{"compound": "In₄S₄Si", "space_group": "Cc, No. 9", "system": "uniaxial [010] strain of -2%", "method": "DFT (PBEsol)", "electron effective mass [m_e]": 0.31}
{"compound": "K2TiF6", "space_group": "P-3m1", "method": "DFT (r2SCAN)", "electron effective mass [m_e]": 32.00}
{"compound": "C24H16Cd2N18", "space_group": "P-1", "method": "r2SCAN+rVV10", "electron effective mass [m_e]": 4.80}
{"compound": "GdYFe2O6", "space_group": "Pmc21", "method": "r2SCAN+U", "electron effective mass [m_e]": 4.60}
{"compound": "Fe₃Na₂O₁₂P₃", "space_group": "C2/c, No. 15", "method": "r2SCAN+U", "electron effective mass [m_e]": 15.00}
{"compound": "CrFe₂O₂₄P₆Ti₃", "space_group": "P1, No. 1", "method": "r2SCAN+U", "electron effective mass [m_e]": 39.00}
{"compound": "La4MnOSe6", "space_group": "P63mc", "method": "DFT (r2SCAN)", "electron effective mass [m_e]": 2.50}
{"compound": "Ba₂Mn₃O₁₈Se₆", "space_group": "P2₁/c, No. 14", "method": "r2SCAN+U", "electron effective mass [m_e]": 18.00}
{"compound": "CaMoO₆Sc₂", "space_group": "P1, No. 1", "method": "r2SCAN+U", "electron effective mass [m_e]": 5.70}
{"compound": "NiO₆SrTaY", "space_group": "F4̄3m, No. 216", "method": "PBEsol+SOC", "remark": "doubtful", "electron effective mass [m_e]": 0.74}
{"compound": "YI2", "space_group": "R3m", "method": "r2SCAN+rVV10", "electron effective mass [m_e]": 2.90}
{"compound": "CsCuS₃Zr", "space_group": "Cmcm, No. 63", "method": "DFT (r2SCAN)", "electron effective mass [m_e]": 0.91}
{"compound": "PN2F5", "space_group": "P1", "method": "HSE06+D3(BJ)", "remark": "doubtful", "electron effective mass [m_e]": 2.85}
{"compound": "ferrous dithionate (FeS₂O₆)", "space_group": "P1̄, No. 2", "method": "r2SCAN+U", "electron effective mass [m_e]": 8.30}
{"compound": "Ba₂CaSe₃", "space_group": "P3̄m1, No. 164", "method": "r2SCAN+rVV10", "electron effective mass [m_e]": 0.42}
{"compound": "ordered Rb₁.₅K₀.₅InBr₃", "space_group": "C2/m, No. 12", "method": "r2SCAN+rVV10", "electron effective mass [m_e]": 0.60}
{"compound": "Te₈Tl₄UY₃", "space_group": "R3̄m, No. 166", "method": "r2SCAN+rVV10", "electron effective mass [m_e]": 0.84}
{"compound": "HMgRaSb", "space_group": "P3m1, No. 156", "system": "fixed RaMgAsH cell", "method": "DFT (PBEsol)", "electron effective mass [m_e]": 0.26}
{"compound": "C₉H₁₀NO₁₂Tb", "space_group": "P1̄, No. 2", "method": "r2SCAN+rVV10", "electron effective mass [m_e]": 8.10}
{"compound": "CdIn₂O₆Si", "space_group": "R3, No. 146", "method": "MVS", "electron effective mass [m_e]": 0.25}
{"compound": "GeI₆U", "space_group": "C2/m, No. 12", "method": "r2SCAN+rVV10", "electron effective mass [m_e]": 12.00}